Si, Bi_Si–Bi_Si center by r2SCAN meta-GGA → transition level above valence band (+2/+1) 0.48 eV, transition level above valence band (+1/0) 0.63 eV
Ag2Al2Te3Se (C2), Ag vacancy by r2SCAN+rVV10 with HSE06 band edges → transition level above valence band (0/-1) 0.06 eV, transition level below conduction band (0/-1) 2.00 eV
tetragonal scheelite BiVO4, Sn_Bi center by r2SCAN with HSE06 band edges → transition level above valence band (+1/-1) 2.12 eV, transition level below conduction band (+1/-1) 1.17 eV
InSe3 (P1), N on Se's site, site 1a at 0.98 0.73 0.35 by r2SCAN+rVV10 with HSE06 band edges → transition level above valence band (+1/0) 0.40 eV, transition level below conduction band (+1/0) 1.00 eV, transition level above valence band (0/-1) 0.68 eV, transition level below conduction band (0/-1) 0.72 eV